Calculated properties

Crystal, Space group, System, Method, Result
A15 V3Ga, Pm-3n, -, DFT-r2SCAN, isochoric heat capacity (50 K) 15.2 J/(mol K); isochoric heat capacity (100 K) 52.8 J/(mol K); isochoric heat capacity (200 K) 83.6 J/(mol K); isochoric heat capacity (298 K) 92.0 J/(mol K); isochoric heat capacity (600 K) 97.6 J/(mol K); isochoric heat capacity (1000 K) 99.2 J/(mol K)
LaRuN2, "P3121, #152", constrained to the LaFeN2 lattice, PBEsol+DMFT, electronic heat capacity coefficient γ 8.524 mJ/(mol K²)